compound	space group	theory	result
Pd3P2Se6S2	P-3m1	r2SCAN+rVV10	vibrational entropy (50 K) 65 J/(mol K); vibrational entropy (100 K) 165 J/(mol K); vibrational entropy (200 K) 325 J/(mol K); vibrational entropy (298 K) 438 J/(mol K); vibrational entropy (600 K) 651 J/(mol K); vibrational entropy (1000 K) 814 J/(mol K)
rhombohedral CdSiTi₂	R3̄m, no. 166	PBEsol+DMFT	electronic heat capacity coefficient γ 7.540 mJ/(mol K²)
KHTeOF4	P21	DFT-r2SCAN	vibrational entropy (50 K) 33.6 J/(mol K); vibrational entropy (100 K) 82.4 J/(mol K); vibrational entropy (200 K) 160.0 J/(mol K); vibrational entropy (298 K) 218.4 J/(mol K); vibrational entropy (600 K) 336.8 J/(mol K); vibrational entropy (1000 K) 430.4 J/(mol K)
Co3Sn2Se2	R-3m	DFT-r2SCAN	energy above hull 155 meV/atom; cohesive energy 3.79 eV/atom; states at Fermi level 0.31 per eV per atom; unenhanced Sommerfeld coefficient 5.04 mJ/(mol K²); density 8.22 g/cm³; formation energy with spin-orbit coupling -0.105 eV/atom